r2SCAN predicts that rock salt TaC has a unit cell volume of 88.88 Å³ and a number of atoms in the cell of 8. HSE03 gives the copper iron chloride Cu₂FeCl₄ (I4̄2m, no. 121) a conventional cell volume (Z = 2) of 330.8 Å³. PET-OMat-S (machine-learned potential) gives LaAs2FeO6 (R3m) a volume of the conventional unit cell (hexagonal axes) of 519.5 Å³ and a number of atoms in the cell of 30. PBEsol gives the Pt-Rh-Cu-Al compound PtRhCuAl₃ (I4/mmm, no. 139) a unit cell volume of 323.4 Å³ and a number of formula units Z of 4. r2SCAN+rVV10 gives Sr₅Bi₂Te₂S₆ (P3̄m1, no. 164) a unit-cell volume (15 atoms) of 433.2 Å³. GFN1-xTB (tight binding) gives SnSi₂Ge₂ (Cm, no. 8) a volume of the unit cell of 492.8 Å³ and a number of formula units Z of 4. HSE06 gives LuGaTeO6 (P312) a volume of the unit cell of 107.3 Å³, a number of atoms in the cell of 9 and a volume per atom of 11.92 Å³. AM05 predicts that Ca2MgSi2O7 (P-421m) has a unit cell volume of 307.7 Å³ and a number of formula units Z of 2. r2SCAN gives PaCuC2 (P4/nmm) a unit cell volume (8 atoms) of 95.28 Å³. PBEsol gives Ir2N (Fm-3m) a volume of the unit cell (Z = 4) of 149.8 Å³. PBEsol predicts that the Co-W-Mo compound CoWMo₆ (C2/m, no. 12) (remark: not the ground state) has a cell volume (Z = 2) of 237.8 Å³. PBEsol predicts that the W-Ru-Ga compound WRu₂Ga (P4/mmm, no. 123) has a volume of the unit cell of 55.62 Å³ and a number of atoms in the cell of 4. PET-OMat-S (machine-learned potential) predicts that Al₄PN₃ (R3m, no. 160) has a conventional cell volume (hexagonal axes) of 302.8 Å³ and a number of formula units Z of 3. r2SCAN gives the Mo-Os-Pt compound Mo₃OsPt₂ (P4/mmm, no. 123) a unit cell volume of 90.36 Å³ and a number of formula units Z of 1. r2SCAN gives the rubidium vanadium nitride RbVN₂ (I4̄2d, no. 122) a volume of the unit cell (16 atoms) of 273.8 Å³. PBEsol gives t-Te a cell volume (3 atoms) of 95.38 Å³. PBE predicts that RhNiCu (Fmm2) has a conventional cell volume of 152.8 Å³, a number of atoms in the cell of 12 and a volume per atom of 12.73 Å³. SevenNet-l3i5 (machine-learned potential) predicts that Na5Cl4Br (C2/m) has a volume of the conventional unit cell of 478.5 Å³, a number of formula units Z of 2 and a volume per atom of 23.93 Å³. HSE06 gives Al₃Se₂S (C2/m, no. 12) a unit cell volume (Z = 4) of 643.9 Å³. PBEsol gives ordered In₀.₂₅Al₀.₇₅P₀.₅As₀.₅ (Cm, no. 8) a conventional cell volume of 364.3 Å³, a number of atoms in the cell of 16 and a volume per atom of 22.77 Å³. r2SCAN gives the lanthanum ruthenium palladium silicide LaRuPdSi₂ (I4̄m2, no. 119) a unit cell volume of 178.8 Å³ and a number of formula units Z of 2. r2SCAN+rVV10 gives C₂₀H₁₄Co (P1̄, no. 2) a unit cell volume (70 atoms) of 637.7 Å³. HSEsol gives monoclinic NaSbS2 (C2/c) a conventional cell volume of 376.5 Å³ and a number of atoms in the cell of 16. PBE predicts that the titanium tantalum oxide TiTaO₄ (I4₁md, no. 109) has a unit cell volume (Z = 4) of 276.2 Å³ and a volume per atom of 11.51 Å³.